Computed values

Ag2SbAsSe4 (Imma, #74) / DFT (r2SCAN) / colour parameter L* 83 / CIE 1976 a* coordinate 2 / color parameter b* -4 / chroma C* 4
YSc2SnN (P4/mmm, #123) / DFT (r2SCAN) / colour parameter L* 64 / CIE 1976 a* coordinate 7 / color parameter b* -6 / chroma C* 10
Y2CoGaC (P4/mmm, #123) / DFT (r2SCAN) / colour parameter L* 77 / CIE 1976 a* coordinate -1 / color parameter b* 1 / chroma C* 2
Pd8Au2As (P4/mmm) / DFT (r2SCAN) / colour parameter L* 82 / CIE 1976 a* coordinate -1 / color parameter b* 4 / chroma C* 4
La3Cu4Ge4 (Immm, #71) / DFT (r2SCAN) / colour parameter L* 72 / CIE 1976 a* coordinate 0.00 / color parameter b* 1 / chroma C* 1
MoCo5 (P-62m, #189) / DFT (r2SCAN) / colour parameter L* 83 / CIE 1976 a* coordinate 0.00 / color parameter b* -1 / chroma C* 1
Y4ScAl5 (P4/mmm, #123) / DFT (r2SCAN) / colour parameter L* 82 / CIE 1976 a* coordinate 0.00 / color parameter b* 3 / chroma C* 3
CuAuZn3 (P21/m, #11) / DFT (r2SCAN) / colour parameter L* 85 / CIE 1976 a* coordinate 0.00 / color parameter b* -1 / chroma C* 1
MgGa5 (C2/m, #12) / DFT (r2SCAN) / colour parameter L* 95 / CIE 1976 a* coordinate -1 / color parameter b* 0.00 / chroma C* 1
Y4PdAg3 (P4/mmm, #123) / DFT (r2SCAN) / colour parameter L* 70 / CIE 1976 a* coordinate 6 / color parameter b* 10 / chroma C* 12
NiRh4Al5 (P4/mmm) / DFT (r2SCAN) / colour parameter L* 73 / CIE 1976 a* coordinate 2 / color parameter b* 4 / chroma C* 4
Nb4C2BiAs (P-6m2, #187) / DFT (r2SCAN) / colour parameter L* 79 / CIE 1976 a* coordinate -1 / color parameter b* 5 / chroma C* 5
SrNiCuAl5 (Imm2, #44) / DFT (r2SCAN) / colour parameter L* 81 / CIE 1976 a* coordinate -3 / color parameter b* -1 / chroma C* 3
YMg4Ga2 (P42/mnm, #136) / DFT (r2SCAN) / colour parameter L* 83 / CIE 1976 a* coordinate -1 / color parameter b* 4 / chroma C* 4
V3W4Mo (P4/mmm) / DFT (r2SCAN) / colour parameter L* 80 / CIE 1976 a* coordinate 2 / color parameter b* 1 / chroma C* 2
TiMn4Sn (F-43m, #216) / DFT (r2SCAN) / colour parameter L* 82 / CIE 1976 a* coordinate 3 / color parameter b* 3 / chroma C* 5